Computed values

r2SCAN+U gives W2MgO6 (Pmn2_1) a S_vib at 50 K of 9.0 J/(mol K), a S_vib at 100 K of 36.0 J/(mol K), a S_vib at 200 K of 104.4 J/(mol K), a S_vib at 298 K of 165.6 J/(mol K), a S_vib at 600 K of 298.8 J/(mol K) and a S_vib at 1000 K of 407.7 J/(mol K).
r²SCAN gives Y8GeSi3Se4 (R-3m) a distance to the convex hull of 25 meV per atom, a crystal binding energy relative to isolated atoms of 5.35 eV/atom, a density of states at the Fermi energy of 0.14 per eV per atom, a Sommerfeld parameter γ from the bare DOS at EF of 5.3 mJ/(mol K²) and a calculated density of 4.92 g/cm³.
r²SCAN gives Pt2MnHf6 (Amm2) a distance to the convex hull of 122 meV per atom, a crystal binding energy relative to isolated atoms of 6.34 eV/atom, a density of states at the Fermi energy of 0.99 per eV per atom, a Sommerfeld parameter γ from the bare DOS at EF of 20.97 mJ/(mol K²), a calculated density of 14.6 g/cm³ and a formation energy per atom including spin-orbit coupling of -0.480 eV/atom.
PBEsol+DMFT gives ZnCo3 (R-3m) a Sommerfeld parameter γ of 42.20 mJ/(mol K²).
r²SCAN predicts that Sn2GaNi9 (P4/mmm) has a distance to the convex hull of 9 meV per atom, a crystal binding energy relative to isolated atoms of 4.44 eV/atom, a density of states at the Fermi energy of 0.50 per eV per atom, a Sommerfeld parameter γ from the bare DOS at EF of 14.2 mJ/(mol K²), a calculated density of 9.58 g/cm³ and a formation energy per atom including spin-orbit coupling of -0.173 eV/atom.
PET-OMAD-S (machine-learned potential) gives TiSe2 (Fd-3m) a lowest optical phonon frequency at Γ (imaginary shown as negative) of 83.86 1/cm, an average linear CTE at 300 K of 15.63 ×10⁻⁶ K⁻¹, a macroscopic Grüneisen parameter at 300 K of 1.199, a heat capacity at 300 K under constant pressure of 72.06 J/(mol K) and a S_298.15 of 104.16 J/(mol K).
r²SCAN gives Zn2AuCu (I-4m2) a distance to the convex hull of 0.0 meV per atom, a crystal binding energy relative to isolated atoms of 2.74 eV/atom, a density of states at the Fermi energy of 0.22 per eV per atom, a Sommerfeld parameter γ from the bare DOS at EF of 2.04 mJ/(mol K²), a calculated density of 11.53 g/cm³ and a formation energy per atom including spin-orbit coupling of -0.185 eV/atom.
r²SCAN gives La2OsAgC (P4/mmm) a distance to the convex hull of 1 meV per atom, a crystal binding energy relative to isolated atoms of 5.61 eV/atom, a density of states at the Fermi energy of 0.48 per eV per atom, a Sommerfeld parameter γ from the bare DOS at EF of 5.65 mJ/(mol K²), a calculated density of 8.69 g/cm³ and a formation energy per atom including spin-orbit coupling of -0.315 eV/atom.
PBEsol+DMFT predicts that NiPt4 (I4/m) has a Sommerfeld parameter γ of 26.480 mJ/(mol K²).
r²SCAN gives ZnCu5Pt2 (Pbam) a distance to the convex hull of 0.0 meV per atom, a crystal binding energy relative to isolated atoms of 4.30 eV/atom, a density of states at the Fermi energy of 0.21 per eV per atom, a Sommerfeld parameter γ from the bare DOS at EF of 3.92 mJ/(mol K²), a calculated density of 12.66 g/cm³ and a formation energy per atom including spin-orbit coupling of -0.245 eV/atom.
first-order quasi-harmonic phonons in HSE06 (with r2SCAN's k-mesh correction) gives SnMg2O4 (Pbam) an average linear thermal expansion coefficient at 300 K (HSE06) of 7.9 ×10⁻⁶ K⁻¹, a mean linear thermal expansion coefficient from 300 to 1000 K calculated with HSE06 of 9.6 ×10⁻⁶ K⁻¹, a HSE06-calculated mean Grüneisen constant at 300 K of 1.25, a (∂P/∂T)_V at 300 K (HSE06) of 3.50 MPa/K, a Reuss bound on the bulk modulus at 300 K calculated with the HSE06 hybrid functional of 145.2 GPa and a Cp(300 K) from HSE06 of 132.3 J/(mol K).
PBEsol+DMFT gives PbOsTi (Cmcm) a Sommerfeld parameter γ of 4.980 mJ/(mol K²).
r²SCAN predicts that In3RhSc8 (P6_3mc) has a distance to the convex hull of 0.0 meV per atom, a crystal binding energy relative to isolated atoms of 4.29 eV/atom, a density of states at the Fermi energy of 0.24 per eV per atom, a Sommerfeld parameter γ from the bare DOS at EF of 7.0 mJ/(mol K²) and a calculated density of 4.98 g/cm³.
r²SCAN predicts that ZnCo3Cr2 (P4/mmm) has a distance to the convex hull of 165 meV per atom, a crystal binding energy relative to isolated atoms of 3.63 eV/atom, a density of states at the Fermi energy of 0.59 per eV per atom, a Sommerfeld parameter γ from the bare DOS at EF of 8.40 mJ/(mol K²) and a calculated density of 8.40 g/cm³.
first-order quasi-harmonic phonons in HSE06 (with r2SCAN's k-mesh correction) gives CuPt-ordered Ga0.5Al0.5As (R3m) a Reuss bound on the bulk modulus at 300 K calculated with the HSE06 hybrid functional of 72.3 GPa, an average linear thermal expansion coefficient at 300 K (HSE06) of 5.1 ×10⁻⁶ K⁻¹, a HSE06-calculated mean Grüneisen constant at 300 K of 0.68, a Cp(300 K) from HSE06 of 45.2 J/(mol K), a (∂P/∂T)_V at 300 K (HSE06) of 1.11 MPa/K and a mean atomic volume at 300 K from the HSE06 hybrid functional with lattice vibrations included of 23.08 Å³/atom.
r²SCAN gives Co47B27Fe13Hf13 metallic glass (remark: a learned potential made the glass) a S_vib(300 K) of 3.03 k_B per atom and a ZPE of 51.4 meV per atom.